{"formula": "ordered Mg0.5Zn0.5Te", "sg": "P-4m2, no. 115", "case": "N substituting for Te (N_{Te}), in the growth limit that most favours this defect", "xc": "r2SCAN+rVV10 with HSE06 band edges", "remark": "further charges may be stable", "formation energy with Fermi level in mid gap [eV]": 1.57}